Computed values

MgLiCsPo2 (space group #119) by r2SCAN+rVV10 -> effective mass of electrons 0.17 m_e
α-cesium tetraiodocadmate (space group #11), Ca_Cd, 1 out of 4 by DFT (r2SCAN) -> lattice parameter a 8.218 Å, cell length b 8.501 Å, cell length c 11.03 Å, average distance from the dopant site to its 4 nearest neighbors 2.959 Å, atomic volume change ΔΩ/Ω0 2.146 %
Cu2SrSiSe4 (space group #23), electrons as charge carriers by r2SCAN + SOC (remark: The undoped crystal's own electrons and holes change the coefficient by 10 μV/K or more up to 10¹⁸ per cm³ at 900 K, and the second set's often at heavier doping and lower temperature too. Those values hang on the gap, and on giving electrons and holes the same relaxation time. r2SCAN usually makes a gap too narrow. HSE06 gives these bands a gap of 1.31 eV) -> (PF/τ)_max (300 K, abs(S) ≥ 100 μV/K) 2.6 ×10¹⁰ W/(m K² s), (PF/τ)_max (600 K, abs(S) ≥ 100 μV/K) 7.0 ×10¹⁰ W/(m K² s)
hexagonal lanthanum oxide (space group #164), Co_La by r2SCAN with HSE06 band edges -> (4+/3+) level's depth below the conduction band minimum 5.16 eV, (+/0) level relative to the valence band maximum 1.56 eV, (+/0) level's depth below the conduction band minimum 3.73 eV, (0/−) level relative to the valence band maximum 2.43 eV, (0/−) level's depth below the conduction band minimum 2.86 eV